Calculated properties

compound, symmetry, case, functional, remark, result
HfNi2Ge, "P6_3/mmc, No. 194", -, GAM, -, enthalpy of formation -0.56 eV atom⁻¹
MnSO3 (manganous sulfite), "P2_1/c, No. 14", -, r²SCAN+U, -, bulk elastic modulus 40 GPa
LaHgO2Br, "P2_1/m, No. 11", -, r2SCAN, -, convex hull distance ΔE_hull 20 meV/atom; cohesive energy per atom 4.41 eV atom⁻¹; ρ 7.32 g/cc; energy of formation including the spin-orbit interaction -2.131 eV atom⁻¹
Tl4InI5, "I4/m, No. 87", -, r²SCAN+rVV10, -, dNN(In–I) 3.45 angstrom; dNN(Tl–I) 3.47 angstrom
Cr2Ir3Zn, P4/mmm, -, r2SCAN, -, Cr-site Vzz -1.57 ×10²¹ V/m²; chromium electric field gradient (EFG) asymmetry parameter 0.00; magnitude of e²qQ/h at the Cr site 5.69 MHz; highest-frequency Cr NQR line 2.84 MHz; Zn-site Vzz -1.17 ×10²¹ V/m²; zinc electric field gradient (EFG) asymmetry parameter 0.00
kesterite CZGeS, "I-4, No. 82", n-type carriers, HSE06 with spin–orbit coupling, -, Seebeck coefficient S at T = 300 K and doping concentration 1e+18 cm⁻³ -310 μV/K; Seebeck coefficient S at T = 300 K and doping concentration 1e+19 cm⁻³ -145 μV/K; Seebeck coefficient S at T = 300 K and doping concentration 1e+20 cm⁻³ -85 μV/K; Seebeck coefficient S at T = 300 K and doping concentration 1e+21 cm⁻³ -29 μV/K
Ag2In2Te3Se, "C2, No. 5", -, r²SCAN+rVV10, -, dNN(In–Se) 2.62 angstrom; dNN(Ag–Se) 2.64 angstrom; dNN(Ag–Te) 2.77 angstrom
Sc9Co4Ga2Ge, "P4/mmm, No. 123", -, r2SCAN, -, volume per atom 17.9 A^3/atom
CaZr4O9, "C2/m, No. 12", -, r²SCAN shifted to the HSE06 gap, -, absorption threshold for vertical transitions at α = 1 μm⁻¹ 3.89 eV; calculated onset–gap separation (E_onset − E_gap) 0.43 eV; absorption threshold for vertical transitions at α = 10 μm⁻¹ 6.10 eV; α_dir(589 nm) 0.00 per μm; ideal solar cell efficiency for a 0.5 μm thick absorber with direct absorption only 0.4 %
Ni6AlSe2, I4mm, -, HSE06, "doubtful: the average over energy may be far from the value at the Fermi level itself, and can even change the other way", mean density of states in a window of roughly ±0.2 eV centred on EF 0.268 states/eV per atom
Co3Zn2Ga, P-3m1, -, RPA@r²SCAN, -, enthalpy of formation -0.06 eV atom⁻¹
SrCa7Mn5Ti3O23, "P1, No. 1", -, r²SCAN+U, -, "Drude plasma frequency 1.48 eV; vF,rms 4.69 ×10⁵ m/s; product of electrical resistivity ρ and carrier mean free path λ 109 ×10⁻¹⁶ Ω m²; plasma frequency along the direction where it is lowest 1.24 eV; Drude plasma energy (maximum over directions) 1.68 eV; ρλ product along the best axis 89.9 ×10⁻¹⁶ Ω m²"
FrAmS2, R-3m, -, r²SCAN+rVV10, -, Am-6d N(EF) per eV per Am atom 0.038; Am-5f N(EF) per eV per Am atom 1.72; S-3p N(EF) per eV per S atom 0.24
CaBiO(CO3)F, "Pcca, No. 54", "F vacancy, in the growth limit that most favours this defect", r²SCAN with HSE06 band edges, "The perfect crystal gains by a distortion that a defect or a carrier set off in another calculation, so it is probably unstable at 0 K, and these numbers are for the undistorted form", charge-state +1 formation energy (EF at the VB maximum) -2.43 eV; charge-state 0 formation energy (EF at the VB maximum) 1.61 eV
Y2Fe5Ni3B2, "P6mm, No. 183", -, r2SCAN, -, magnitude of e²qQ/h at the B site 0.265 MHz; highest-frequency B NQR line 0.133 MHz
Ta3W2V, P4/mmm, -, SevenNet-l3i5 (machine-learned potential), -, Voigt–Reuss–Hill shear modulus 50.20 GPa; VRH Young's modulus 140.6 GPa; elastic stiffness constant C11 303.2 GPa; elastic stiffness constant C12 198.9 GPa; elastic stiffness constant C13 200.2 GPa; elastic stiffness constant C33 312.0 GPa
Cu3FeTa3O12, "R-3, No. 148", -, r²SCAN+U, -, enthalpy of formation -2.24 eV atom⁻¹
Sr2CaReO6, P21/c, "(010) surface, ending in O over O and Sr", r2SCAN, -, m_loc of the uppermost Re sites 0.15 μB
hexagonal TaB2(10-11) on top of orthorhombic PdSe2(001), -, -, r²SCAN+rVV10, this method failed a lab check: work of separation, ideal work of separation (W_sep) 0.947 J m-2
SrPdGeN, "P4/nmm, No. 129", -, r2SCAN, -, ρλ along the worst axis 39.0 ×10⁻¹⁶ Ω m²
meyerhofferite (CaB3O3(OH)5·H2O), -, -, r²SCAN+rVV10, -, average QTAIM atomic volume of Ca 11.4 Å3; average QTAIM atomic volume of H 1.9 Å3; average QTAIM atomic volume of B 1.3 Å3; average QTAIM atomic volume of O 15.4 Å3
In2PbI3Cl3, "P1, No. 1", -, PBEsol, -, vt (polycrystal) 0.847 km s⁻¹; ΘD (elastic) 86.76 K
Na2In2GeSe6, "Cc, No. 9", -, r²SCAN+rVV10 shifted to the HSE06 gap, -, n(0) 2.34; high-frequency dielectric constant 5.48; n at 589 nm 2.51; double refraction at long wavelengths 0.071; 589 nm birefringence 0.100; absorption threshold for vertical transitions at α = 1 μm⁻¹ 2.71 eV
Ba2PdAu3, "Pmm2, No. 25", -, r2SCAN, -, interband contribution to ε2 at 0.5 eV 30; interband contribution to ε2 at 0.75 eV 13; interband contribution to ε2 at 1 eV 9.0; interband contribution to ε2 at 1.25 eV 12; interband contribution to ε2 at 1.5 eV 13; interband contribution to ε2 at 2 eV 11